{"compound": "rock-salt magnesium sulfide", "space_group": "Fm3̄m", "method": "WC", "volume of the conventional unit cell (Z = 4) [Å³]": 139.5}
{"compound": "In₈As₇Sb", "space_group": "R3", "method": "MACE-MPA-0+D3(BJ) (machine-learned potential)", "volume of the conventional unit cell (hexagonal axes) [Å³]": 1285, "number of formula units Z": 3}
{"compound": "Nb₂AlMo", "space_group": "Fm3̄m", "method": "LDA", "volume of the conventional unit cell [Å³]": 257.5, "number of formula units Z": 4}
{"compound": "Cr₃MoO₈", "space_group": "Cmmm", "method": "r2SCAN+U", "volume of the conventional unit cell [Å³]": 242.9, "number of formula units Z": 2, "volume per atom [Å³]": 10.12}
{"compound": "NpTi2O6", "space_group": "C2/m", "method": "HSE06", "volume of the conventional unit cell (18 atoms) [Å³]": 221.2}
{"compound": "Fe₂Al₃", "space_group": "I4/mmm", "method": "MACE-MPA-0 (machine-learned potential)", "volume of the conventional unit cell [Å³]": 121.9, "number of formula units Z": 2}
{"compound": "triiron boride", "space_group": "I4̄2m", "method": "HSE06", "remark": "doubtful", "volume of the conventional unit cell (Z = 8) [Å³]": 330.9}
{"compound": "InBP₂", "space_group": "P4̄m2", "method": "PW91", "volume of the conventional unit cell [Å³]": 73.82, "number of atoms in the cell": 4}
{"compound": "ZrSiC₂", "space_group": "P3m1", "method": "LDA", "volume of the conventional unit cell (Z = 2) [Å³]": 102.7}
{"compound": "HfTiGe₂O₈", "space_group": "Imm2", "method": "r²SCAN", "volume of the conventional unit cell (24 atoms) [Å³]": 250.2, "volume per atom [Å³]": 10.42}
{"compound": "Ta₃Co₃Sb₄", "space_group": "I4̄3d", "method": "r²SCAN", "volume of the conventional unit cell [Å³]": 687.2, "number of formula units Z": 4, "volume per atom [Å³]": 17.18}
{"compound": "CaGaTaO5", "space_group": "C2/c", "method": "HSE06", "volume of the conventional unit cell [Å³]": 418.2, "number of atoms in the cell": 32}